Simulation summary

We ran r²SCAN with HSE06 band edges on B(O) in monoclinic zirconium(IV) oxide (P2_1/c) (4e Wyckoff site, (x, y, z) = (0.43, 0.17, 0.66)) (remark: further charges may be stable) and found that its E_ZPL (hole capture, initial charge +1) is 3.48 eV, its Franck–Condon shift for hole capture at charge +1 is 0.82 eV, its mean phonon energy Eph for capture of a hole by the +1 charge state is 68 meV, its S (Huang–Rhys, lower bound) for h⁺ capture at q = +1 is 12.0, its ΔEb (classical, nonradiative hole capture, q = +1) is 2.15 eV and its vertical emission energy for radiative hole capture by the +1 state is 2.66 eV.
When TaS2 (Pa-3) is calculated with r²SCAN+D3(BJ), the calculated density is 7.404 g/cc, the mean nearest-neighbour distance is 2.473 angstrom, the a is 6.035 angstrom and the minimum pair distance r_min around Ta sites is 2.473 angstrom. Experimentally, TaS2 (trigonal) has a density of 7.1 g/cm³ (powder, pyknometric).
We ran r2SCAN meta-GGA on Cu3ClI2 (Imm2) and found that its computed Eg^dir is 1.349 eV.
When α-stannous selenide (Pnma) is calculated with MS2, the hole effective mass (harmonic mean over directions) is 0.304 m_0. Experiment gives SnSe (Pnma) a hole mass of 0.15 m_e (orthorhombic, density-of-states).